Calculated properties

1. Pd₃Ga₇ (Im-3m): r2SCAN reflectance at a wavelength of 450 nm 65 %, reflectance at a wavelength of 550 nm 63 %, reflectance at a wavelength of 633 nm 67 %, reflectance at a wavelength of 650 nm 67 %
2. Ca₄Cu₈SiGeAs₆ (I-42m): PET-OMAD-S (machine-learned potential) E_form -0.51 eV/atom
3. Y₂Pt₄CuAs₃ (P-4m2): r2SCAN reflectance at a wavelength of 450 nm 43 %, reflectance at a wavelength of 550 nm 44 %, reflectance at a wavelength of 633 nm 47 %, reflectance at a wavelength of 650 nm 47 %
4. η-phase (Nb₃Ni₂Si): r2SCAN nearest-neighbour Ni–Si distance 2.41 angstrom, nearest-neighbour Nb–Ni distance 2.68 angstrom
5. KNaPdCl₆ (P312): r2SCAN+rVV10 electron eff. mass (ab plane) 7.5 m_e, me* along c 4.2 m_e
6. C₁₁H₁₅ClN₂O₂ (P2₁/m): r2SCAN+rVV10 hull distance 282 meV per atom, atomization energy per atom 4.55 eV/atom, theoretical density 1.48 g/cm3
7. AlCrS₃ (Cmc2₁): r2SCAN+rVV10 and PBEsol+U elastic stiffness C11 142 GPa, elastic stiffness C12 18.9 GPa, elastic stiffness C13 43.1 GPa, elastic stiffness C22 45.4 GPa, elastic stiffness C23 13.4 GPa, elastic stiffness C33 161 GPa
8. tetracalcium phosphate (Ca₄O(PO₄)₂): r2SCAN density-of-states mass of conduction electrons 0.56 m_e, conduction-band effective DOS at 300 K 1.1e+19 cm⁻³, energy offset of the second conduction band from the first 0.77 eV, effective mass of a hole (m*h) 27 m_e, DOS effective mass m*_DOS (holes) 17 m_e, valence band effective density of states Nv at 300 K 1.8e+21 cm⁻³
9. NaCuCo₂F₈ (Cmmm): r2SCAN+U Cu quadrupolar coupling magnitude 33.5 MHz, position of the highest-frequency peak in the copper NQR spectrum 17.0 MHz, electric field gradient Vzz at Co -9.48 ×10²¹ V/m², EFG asymmetry (Co) 0.80, Co quadrupolar coupling magnitude 96.3 MHz, position of the highest-frequency peak in the cobalt NQR spectrum 19.2 MHz
10. α-KB₃H₈, free carriers (electrons): HSE06 + spin-orbit coupling thermoelectric power (TEP) at 600 K with doping of 1e+18 per cubic centimetre -731 uV/K, thermoelectric power (TEP) at 600 K with doping of 1e+19 per cubic centimetre -533 uV/K, thermoelectric power (TEP) at 600 K with doping of 1e+20 per cubic centimetre -337 uV/K, thermoelectric power (TEP) at 600 K with doping of 1e+21 per cubic centimetre -155 uV/K
11. Zr₄C₂SbS (P-6m2): HISS volume per atom 16.4 Å³ per atom
12. Ga₂₇As₂₆N (F-43m): HSE06 computed band gap 0.57 eV
13. Ni2CrS4 (Imma): r2SCAN E_form -0.68 eV/atom
14. cubic GaAs (110)/rhombohedral CuInO₂ (11-20): r2SCAN+rVV10 work of separation 0.909 J/m², shortest interatomic distance across the interface 1.93 angstrom, interfacial dipole energy 0.612 eV
15. FeSnF₆ (P-1), (1 0 1)-oriented surface, outermost layer F, subsurface 2 F: r2SCAN+U surface energy per unit area 0.40 J/m²
16. Sr₈ZnGa₂ (C2/m): r2SCAN d(log moment)/d(log volume) 5.21, K 16.7 GPa
17. Mg₄HgPbSe₄Te₂ (Cm): LDA (remark: doubtful: it includes the strain energy of another functional's geometry) E_form -0.79 eV/atom
18. Sr3Ni2Sn4 (C2/m): r2SCAN optical dielectric constant (real part, 633 nm) 1.9, dielectric loss factor ε″ at 633 nm wavelength 13
19. Hf2TiNi9 (P4/mmm): r2SCAN density of states at the Fermi energy including spin-orbit interaction 0.15 per eV per atom, E_coh (SOC) 5.28 eV/atom
20. C₁₅H₁₆O₅ (P-1): r2SCAN+rVV10 volume per atom 8.8 Å³ per atom
21. rock-salt HoBi, mobile holes (h⁺): r2SCAN + spin-orbit coupling (remark: The undoped crystal's own electrons and holes change the coefficient by 10 μV/K or more up to 10²¹ per cm³ at 300 K, up to 10²¹ at 600 K and up to 10²¹ at 900 K, and the second set's often at heavier doping and lower temperature too. Those values, of which some even have their sign reversed, hang on the overlap, and on giving electrons and holes the same relaxation time. r2SCAN can close a real gap. In the DFT code and without spin-orbit coupling, HSE06 gives these bands no gap) thermoelectric power (TEP) at 900 K with doping of 1e+18 per cubic centimetre -17 uV/K, thermoelectric power (TEP) at 900 K with doping of 1e+19 per cubic centimetre -17 uV/K, thermoelectric power (TEP) at 900 K with doping of 1e+20 per cubic centimetre -16 uV/K, thermoelectric power (TEP) at 900 K with doping of 1e+21 per cubic centimetre 1 uV/K
22. Mg₈Rh (I4/mmm): r2SCAN optical dielectric constant (real part, 633 nm) -20, dielectric loss factor ε″ at 633 nm wavelength 27
23. ScNbAs (P4/nmm): r2SCAN computed band gap 0.00 eV
24. monoclinic Ga₂O₃, vacant Ga site, 4i site at (0.09, 0, 0.29): HSE06 (remark: further charges may be stable) ε(0/3-) − Ev 1.97 eV, Ec − ε(0/3-) 2.24 eV
25. KBe₂F₅ (C2), [001] axis strained uniaxially by +0.5%: PBEsol volume per atom 13.4 Å³ per atom
26. PbMg2H6 (P4/mmm): PBE0 (remark: without LO-TO splitting) highest optical phonon frequency at Γ 1769 1/cm
27. BaAg₂Zn₂ (I4/mmm): r2SCAN G-modulus 14.9 GPa, modulus of elasticity 40.7 GPa, ν 0.37, theoretical density 6.94 g/cm3, K 50.8 GPa, universal anisotropy index A^U 2.2
28. Li₃CuF₇ (Cm): HSE06 maximum magnitude of the atomic-sphere moment μ(Cu) 0.78 Bohr magnetons, maximum magnitude of the atomic-sphere moment μ(F) 0.19 Bohr magnetons
29. MnRhSn (P6₃/mmc): r2SCAN elastic stiffness C11 232 GPa, elastic stiffness C12 161 GPa, elastic stiffness C13 65.9 GPa, elastic stiffness C33 228 GPa, elastic stiffness C44 26.1 GPa
30. LaYCrN₄ (P2₁/m): r2SCAN conduction-band effective mass 1.80 m_e
31. NaGeNbO₅ (P2₁/c), at 300 kelvin: r2SCAN 3rd-order/2nd-order force ratio in percent for thermal displacements with classical statistics 15, percentage contribution of four-phonon processes to the scattering of heat-carrying phonons 11, percentage contribution of tunneling to thermal conductivity 27
32. NiAuAl₄ (P4/mmm): r2SCAN nearest-neighbour Ni–Al distance 2.43 angstrom, nearest-neighbour Au–Al distance 2.63 angstrom